Compound & Symmetry & Case & Method & Formation energy of a close antisite pair [eV] \\
\hline
ilmenite-type TiZnO$_{3}$ & R$\bar{3}$ & titanium–zinc anti-site defect pair, charge: 0 & r²SCAN & 0.99 \\
chalcopyrite MgSiP$_{2}$ & - & magnesium–silicon anti-site defect pair, charge: 0 & r²SCAN & 2.08 \\
Pr$_{2}$Li$_{2}$Ge$_{3}$ & Cmcm & germanium–lithium anti-site defect pair, charge: 0 & r²SCAN & 0.94 \\
SnZn$_{2}$Sc & P4/mmm & tin–zinc anti-site defect pair, charge: 0 & r²SCAN & 0.37 \\
ErZn11Al & C2/m & Al and Zn on each other's sites, charge: 0 & r²SCAN & -0.10 \\
Y2ZnSe4 & Fd-3m & Y and Zn on each other's sites, charge: 0 & r2SCAN+rVV10 & 1.50 \\
VBa$_{2}$Si$_{2}$O$_{8}$ & P4bm & silicon–vanadium anti-site defect pair, charge: 0 & r2SCAN+U & 2.07 \\